Simulation summary

* ordered ZnSe0.875S0.125 (F-43m, cubic): DFT-r2SCAN vibrational entropy (50 K) 8.8 J/(mol K), vibrational entropy (100 K) 25.2 J/(mol K), vibrational entropy (200 K) 52.2 J/(mol K), vibrational entropy (298 K) 70.4 J/(mol K), vibrational entropy (600 K) 104.2 J/(mol K), vibrational entropy (1000 K) 129.4 J/(mol K)
* Ba4Ir2O9 (P-3m1, trigonal): DFT-r2SCAN vibrational entropy (50 K) 46 J/(mol K), vibrational entropy (100 K) 136 J/(mol K), vibrational entropy (200 K) 291 J/(mol K), vibrational entropy (298 K) 406 J/(mol K), vibrational entropy (600 K) 644 J/(mol K), vibrational entropy (1000 K) 828 J/(mol K)